Within DFT-HSE06, Hf3ScC2S2(11-20) in P3m1 (d_slab = 5.0 Å) is found to have a calculated band gap of 0.0 eV.
Ni2CaP4 in Fddd was studied in DFT-r2SCAN, where its permittivity at 633 nm (ε1) equals 5.8 and its permittivity at 633 nm (ε2) equals 13.
In2AsP in P4/mmm was studied in DFT-r2SCAN, where its density of states within about 0.2 eV of the Fermi level equals 0.556 states/eV per atom.
Within r²SCAN+rVV10, C17H13NO2 in P2_1 is found to have an electrons per atom (filled shells, N 2p) of 3.6 and a band centre from the valence band top (filled shells, N 2p) of -2.97 eV.
Within DFT-r2SCAN, HfGeS in P4/nmm is found to have a nearest neighbours (Ge–Ge) of 2.56 Å and a nearest neighbours (Hf–S) of 2.70 Å.
smirnite (Bi2O5Te) was studied in r²SCAN+rVV10, where its shear modulus equals 30.6 GPa, its Young's modulus equals 77.3 GPa, its Poisson ratio equals 0.26, its density equals 7.97 g/cm³, its hydrostatic bulk modulus equals 54.0 GPa and its universal anisotropy index equals 0.15. In the lab, it shows a density of 7.78 g/cm³ (smirnite, specific gravity).
AgTeO4 in P2/m was studied in r²SCAN+rVV10, where its mean electron effective mass equals 2.60 electron masses.
Within DFT-r2SCAN, Zr2Co3Pt3 in Pmmm is found to have a calculated band gap with spin-orbit coupling of 0.00 eV.
Within DFT-r2SCAN, Be12Fe in I4/mmm is found to have a bulk modulus of 120 GPa.
Within r²SCAN with HSE06 band edges, a phosphorus vacancy defect (Vac_P) in CuMgP in Pnma is found to have a unpaired electrons (charge +1) of 0.00 and a unpaired electrons (charge 0) of 1.
Within r²SCAN+rVV10, MgS2O6F2 (magnesium fluorosulfate) in P-3 is found to have a field gradient Vzz (F) of 24.6 ×10²¹ V/m² and a field gradient's asymmetry (F) of 0.00.
ZrMn2S4 in P4_122 (at T = 300 K) was studied in DFT-r2SCAN, where its frequency below which heat is carried (50%) equals 36 cm-1 and its frequency below which heat is carried (90%) equals 63 cm-1.
Within DFT-r2SCAN, SnNi6Y12(110) in Im-3 (outermost layer half a layer of Sn, subsurface YNi) is found to have a work function of 3.5 eV.
C14H24O2 in P2_1 was studied in r²SCAN+rVV10, where its electron density of states mass equals 16 m_e, its effective density of conduction states at 300 K equals 1.6e+21 per cm³, its distance to the next conduction band equals 0.00 eV, its hole mass equals 13 m_e, its hole density of states mass equals 12 m_e and its effective density of valence states at 300 K equals 1.1e+21 per cm³.
Within HSE06 + spin-orbit coupling, holes in Al2Ag2Te3Se in C2 is found to have a highest power factor over relaxation time (300 K) of 7.9 ×10¹⁰ W/(m K² s), a highest power factor over relaxation time (600 K) of 23 ×10¹⁰ W/(m K² s) and a highest power factor over relaxation time (900 K) of 34 ×10¹⁰ W/(m K² s).
Within r²SCAN+U, VNbO4 in C2 is found to have an electron mass (along b) of 0.45 m_e, an electron mass (at 2° from a) of 0.47 m_e and an electron mass (at 2° from the normal to the ab plane) of 32 m_e.
Sn2IrNiLa in P4/nmm was studied in DFT-r2SCAN, where its mean Bader charge (La) equals 1.57 e, its mean Bader charge (Ni) equals -0.71 e, its mean Bader charge (Ir) equals -1.07 e and its mean Bader charge (Sn) equals 0.10 e.
Zn4Si2O7(OH)2·H2O in Imm2 was studied in DFT-r2SCAN, where its electron Frohlich coupling equals 2.16, its electron polaron binding equals 129 meV, its electron polaron mass equals 0.65 m_e and its mean longitudinal polar phonon equals 58 meV.
the junction between BaSn0.5Zr0.5O3 and SrZrO3, pseudomorphic on BaSn0.5Zr0.5O3(001) was studied in a dielectric-dependent hybrid + spin-orbit coupling, where its hole barrier from the first layer into the second equals 0.023 eV, its calculated first layer's gap equals 6.434 eV and its calculated second layer's gap equals 5.868 eV.
Within r²SCAN shifted to the HSE06 gap, In2SnO5 in Pnma is found to have a calculated onset above band gap of 0.52 eV, an onset of direct absorption at 10 per μm of 3.91 eV, a direct absorption at 589 nm of 0.00 per μm and an efficiency of an ideal solar cell 0.5 μm thick by direct absorption of 3.5 %.
InZnAsTe in R3m was studied in GW (G0W0 from r²SCAN), where its calculated least direct gap equals 1.12 eV, its quasiparticle weight at valence top equals 0.76, its quasiparticle weight at conduction bottom equals 0.78, its calculated band gap with spin-orbit coupling equals 0.94 eV and its calculated least direct gap with spin-orbit coupling equals 0.94 eV.
Within DFT-r2SCAN, FeTa2B2 in P4/mbm is found to have a volume of 11 Å³ per atom.
Within DFT-r2SCAN, LiScF4 (lithium scandium tetrafluoride) in I4_1/a (at T = 300 K) is found to have a cubic forces at classical thermal displacements percent of harmonic of 17, a four phonon percent of heat carrying phonons scattering of 7 and a tunnelling percent of conductivity of 17.
Within HSE06+D3, C6H11Cl3O2 in P21/c (at 1 GPa) is found to have a calculated band gap of 7.3 eV.
Within DFT-r2SCAN, Rb2GeF2Cl4 in I4/mmm (lattice parameters set to Cs2GeF2Cl4 values) (remark: without LO-TO splitting) is found to have a highest zone-center phonon frequency of 596 cm⁻¹.
Within DFT-PBEsol, PtTa5 in Cmmm is found to have a lowest optical phonon at the zone centre (negative if imaginary) of 85.32 cm⁻¹.
Within HSE06 + spin-orbit coupling, electrons in Nb2Ba2O7 in Cmc2_1 is found to have a Seebeck coefficient at 300 K (doping 1e+18 per cm³) of -558 μV/K, a Seebeck coefficient at 300 K (doping 1e+19 per cm³) of -361 μV/K, a Seebeck coefficient at 300 K (doping 1e+20 per cm³) of -175 μV/K and a Seebeck coefficient at 300 K (doping 1e+21 per cm³) of -68 μV/K.
Within r²SCAN + spin-orbit coupling, SrGa2Br6 in R3 is found to have a r2SCAN gap with the coupling of 3.58 eV.
Within r²SCAN+rVV10, Pb2CaCs3Cl9 in P-3m1 is found to have an electrons per atom (filled shells, Cs 5p) of 6.0, a band centre from the valence band top (filled shells, Cs 5p) of -7.36 eV, an electrons per atom (filled shells, Pb 6s) of 2.0, a band centre from the valence band top (filled shells, Pb 6s) of -6.02 eV, an electrons per atom (filled shells, Pb 6p) of 1.3 and an electrons per atom (filled shells, Cl 3p) of 5.7.
CrZrSi in P4/nmm was studied in DFT-r2SCAN, where its field gradient Vzz (Zr) equals -1.42 ×10²¹ V/m², its field gradient's asymmetry (Zr) equals 0.00, its quadrupole coupling size (Zr) equals 6.02 MHz, its highest NQR line (Zr) equals 1.81 MHz, its field gradient Vzz (Cr) equals 0.47 ×10²¹ V/m² and its field gradient's asymmetry (Cr) equals 0.00.
C14H14Cu2I2N4 in P-1 was studied in DFT-r2SCAN, where its r2SCAN gap without the coupling equals 1.27 eV.
Within DFT-HSE06, SnAu2Ba2As(11-20) in P-6m2 (d_slab = 4.6 Å) is found to have a density of states within about 0.2 eV of the Fermi level of 0.532 states/eV per atom.